DFT results

Compound, Functional, Threshold voltage V_th [V]
HfN electrode on a bilayer dielectric of 2.2-nm-thick HfO2 and 0.7-nm-thick SiO2 with 1 carbon and 2 nitrogen atoms in the oxygen plane, drift-diffusion with the PBEsol/HSE06 barrier, -0.0352